Simulation summary

rock-salt HfC (space group Fm-3m); r2SCAN; plasma energy in r2SCAN 3.67 eV; phonon-limited resistivity at 77 K by Ziman's formula in r2SCAN 0.96 μΩ cm; Drude lifetime of the electrons at 300 K in r2SCAN 27.9 fs; rise of the phonon-limited resistivity with temperature at 300 K in r2SCAN 0.509 % per K; ratio of the highest to the lowest resistivity by direction in r2SCAN 1.00; phonon-limited resistivity at 300 K along the best direction in r2SCAN 12.98 μΩ cm